Q: What does AM05 give for Cd3S2Se [Pmn21, no. 31]?
A: The calculated band gap is 0.73 eV.

Task: estimate the DFT (LDA) result for InGaAl3P5 [R3m, no. 160] (ε_biax = +2.4% in the (0001) plane).
Answer: calculated band gap 0.98 eV

Task: estimate the DFT-PBEsol result for ordered AgBr0.5Cl0.5 [Cmmm, no. 65] (fixed Na2BrCl cell).
Answer: calculated band gap 1.23 eV

Q: What does SCAN give for MoPt5 [P-62m, no. 189]?
A: The calculated band gap is 0.00 eV.

Task: estimate the HISS result for C4O6 [P21/c, no. 14].
Answer: calculated band gap 5.89 eV

Q: What does DFT-r2SCAN give for Au3TaSe4 [Ima2, no. 46]?
A: The calculated band gap is 0.00 eV.

Task: estimate the DFT-HSE06 result for Zn4P6ON12 [I-43m, no. 217].
Answer: calculated band gap 4.64 eV

Task: estimate the HSE06+D3 result for LiCdI3 [C2/m, no. 12] (under uniaxial strain of +1.6% in the [100] direction, other dimensions fixed).
Answer: calculated band gap 3.66 eV